| Crystal | Symmetry | Theory | Remark | Total spin moment [μB per formula unit] |
|---|---|---|---|---|
| Cs2KUS4 | P2/m, No. 10 | r2SCAN+rVV10 | - | 0.00 |
| BeSi34B2C36 | Cm, No. 8 | r2SCAN | - | 0.00 |
| ZnGeN2 | Pca2_1, No. 29 | r2SCAN | - | 0.00 |
| UBeB12 | F-43m, No. 216 | r2SCAN | - | 0.00 |
| Rb2PdH4 | P42/mnm | PBE | - | 0.00 |
| GdBiCuO4 | I4mm, No. 107 | r2SCAN+rVV10 | - | 0.00 |
| CuTcF6 | P-1, No. 2 | r2SCAN | - | 0.00 |
| CuAm2(SO4)2(TeO3)2 | P-1, No. 2 | r2SCAN+U | - | 11.00 |
| Ba2CuFeO6 | P4/mmm, No. 123 | r2SCAN | - | 3.69 |
| MnU4N5 | Immm, No. 71 | r2SCAN | the magnetic order is undecided | 0.00 |
| Sr2TaNiS5 | P21 | r2SCAN | - | 0.00 |
| Mn2CoSi | F-43m, No. 216 | r2SCAN | - | 8.49 |
| chalcopyrite MgSiP2 | - | r2SCAN+rVV10 | - | 0.00 |
| Fe2Pd3CuZn2Al4 | P-3m1, No. 164 | r2SCAN | - | 0.00 |
| LaN | R3m | r2SCAN | - | 0.00 |
| SrMgBi2 | I4/mmm, No. 139 | r2SCAN | - | 0.00 |